Simulation summary

Crystal	Space group	Method	Result
Y2Pt5Cu2Au	P4/mbm	r²SCAN	volume of the conventional unit cell 336.6 Å³; number of formula units Z 2
HfTi2Sn	Cmcm	r²SCAN	volume of the conventional unit cell 307.4 Å³; number of atoms in the cell 16
Fe<sub>2</sub>CoNi	P4/mmm, No. 123	MACE-MPA-0 (machine-learned potential)	unit cell volume 46.88 Å³; number of formula units Z 1
zinc-blende PbS	-	DFT-LDA	volume of the unit cell 277.6 Å³; number of formula units Z 4
MgZn<sub>2</sub>SeTe<sub>2</sub>	Imm2, No. 44	GGA-PBEsol	volume of the unit cell 330.3 Å³; number of formula units Z 2
RbMgMnCl<sub>6</sub>	C2, No. 5	r²SCAN	volume of the unit cell 517.6 Å³; number of formula units Z 2; volume per atom 28.75 Å³
Ca<sub>2</sub>PbO<sub>4</sub>	Pbam, No. 55	r²SCAN	conventional cell volume (14 atoms) 194.7 Å³
CSi<sub>3</sub>	P-3m1, No. 164	GGA-PBE	cell volume 118.8 Å³; number of formula units Z 2
CsTl<sub>3</sub>Br<sub>6</sub>	P2<sub>1</sub>/c, No. 14	r²SCAN+rVV10	cell volume V 728.0 Å³; number of formula units Z 2; volume per atom 36.40 Å³
SrCr<sub>2</sub>Se<sub>4</sub>	Imma, No. 74	r²SCAN	unit cell volume 671.7 Å³; number of atoms in the cell 28
Cs2LiIrBr6	P-3m1	PET-OMAD-S (machine-learned potential)	conventional cell volume (10 atoms) 306.3 Å³
CaBiFeO4	Pca21	r²SCAN+U	volume of the conventional unit cell (Z = 4) 385.3 Å³
MgBe<sub>2</sub>Al<sub>2</sub>N<sub>4</sub>	P-3m1, No. 164	r²SCAN	cell volume 79.56 Å³; number of atoms in the cell 9
ScTe	P4/nmm	r²SCAN+rVV10	unit-cell volume 100.3 Å³; number of formula units Z 2
Hf6FeGa2	P-62m	r²SCAN	cell volume 172.5 Å³; number of formula units Z 1
O3-type NaCrS2	R-3m	PW91	cell volume V (hexagonal axes) 216.7 Å³; number of atoms in the cell 12